DFT results

r²SCAN run on Ni3Pt13 (Amm2, orthorhombic) finished: cell volume V (32 atoms) = 468.2 Å³
PBE+U run on Gd4PtPb (F-43m, cubic) finished: cell volume V = 2780 Å³, number of formula units Z = 16
r²SCAN+D3(BJ)-ATM+SOC run on Y2CSe (R-3m, rhombohedral) finished: cell volume V (hexagonal axes) = 240.1 Å³, number of formula units Z = 3
r²SCAN run on MoW5Co2 (P-4m2, tetragonal) finished: cell volume V (8 atoms) = 117.5 Å³
r²SCAN run on TaW3 (P4/mmm) finished: cell volume V (4 atoms) = 65.24 Å³
PET-OMAD-S (machine-learned potential) run on SrPtAl (P-62m, hexagonal) finished: cell volume V (Z = 3) = 189.9 Å³
PBEsol+D3 run on CsPbO6I (P312) finished: cell volume V (Z = 1) = 172.4 Å³, volume per atom = 19.16 Å³
HSE run on Mg2YSbO6 (R3, rhombohedral) finished: cell volume V (hexagonal axes, Z = 3) = 349.1 Å³
BEEF-vdW run on SnPtMo2S8 (P-6m2) (remark: doubtful: it relaxed to a cell whose proportions differ from the given one's by over 8%) finished: cell volume V (Z = 1) = 256.4 Å³, volume per atom = 21.37 Å³
HSE run on Sr3AsBi (Pmmn, orthorhombic) finished: cell volume V = 364.8 Å³, number of atoms in the cell = 10, volume per atom = 36.48 Å³
GGA-PBEsol run on BaCdGa3 (I-4m2, tetragonal) finished: cell volume V = 229.3 Å³, number of formula units Z = 2, volume per atom = 22.93 Å³
PET-OMat-S (machine-learned potential) run on mercury indium selenide (C2, monoclinic) finished: cell volume V = 428.5 Å³, number of formula units Z = 2
r²SCAN run on Dy13Tl2 (C2/m) finished: cell volume V (Z = 2) = 897.0 Å³
r²SCANh run on mercury tungstate (C2/c, monoclinic) finished: cell volume V (Z = 4) = 325.9 Å³
GGA-PBEsol run on ZrAuIn (F-43m, cubic) finished: cell volume V (Z = 4) = 264.7 Å³, volume per atom = 22.06 Å³
LDA run on mercury telluride (I-4m2, tetragonal) finished: cell volume V = 130.1 Å³, number of atoms in the cell = 4
r²SCAN+rVV10 run on K2NaLuCl6 (Fm-3m) finished: cell volume V = 1121 Å³, number of atoms in the cell = 40, volume per atom = 28.02 Å³
r²SCAN run on Ba2MgB6O12 (R-3, rhombohedral) finished: cell volume V (hexagonal axes, 63 atoms) = 720.7 Å³
optB88-vdW run on NaAs (P4/mmm, tetragonal) finished: cell volume V (Z = 1) = 41.61 Å³
r²SCAN run on V3Ga2N (P4132, cubic) finished: cell volume V = 282.0 Å³, number of formula units Z = 4
r²SCAN run on ScInN2 (P4/mmm) finished: cell volume V (4 atoms) = 48.50 Å³
r²SCAN run on MgCd2BiClI2 (Pm, monoclinic) finished: cell volume V (Z = 1) = 274.7 Å³, volume per atom = 39.25 Å³
LDA run on Nb4As3P (C2, monoclinic) finished: cell volume V = 262.6 Å³, number of formula units Z = 2
r²SCAN run on TiNbSiC (P-6m2) finished: cell volume V (Z = 2) = 106.8 Å³